Formula	Space group	System	Functional	Compression modulus [GPa]	measured
Al4Ir2Rh	R-3m	-	DFT (r2SCAN)	192	-
AlCaSi	Pnma	-	DFT (r2SCAN)	53	-
Sn2IrBaGe	I4mm	-	DFT (r2SCAN)	72	-
Sr4Zn2Ga	R-3m	-	DFT (r2SCAN)	22	-
V3AlO6F2	Pmmn	-	r²SCAN+U	157	-
ScIrGa2	Cmcm	-	DFT (r2SCAN)	130	-
CuTaGeSi	P4/nmm	-	hybrid DFT (HSE06)	168	-
dinickel orthosilicate	Fd-3m	-	r²SCAN+rVV10	232	bulk modulus 223 GPa (γ, spinel, powder, isothermal, assumed K' = 4.0, hydrostatic X-ray compression)
PtTi3	Pm-3n	-	DFT (r2SCAN)	169	-
SnCu2La	Pmmn	-	DFT (r2SCAN)	78	-
Sn2ZnCdSb4	I-4	-	r²SCAN+rVV10	47	-
HgPbSrO2Cl2	Cm	on the lattice of BaPbHgO2Cl2	DFT (r2SCAN)	25	-
MgSr	Pm-3m	-	DFT (r2SCAN)	20	-
alpha-UB2C	-	-	DFT (r2SCAN)	183	-
Sc2MgPt9	P4/mmm	-	DFT (r2SCAN)	214	-
Ba5B4TeO14	P4/mnc	-	DFT (r2SCAN)	77	-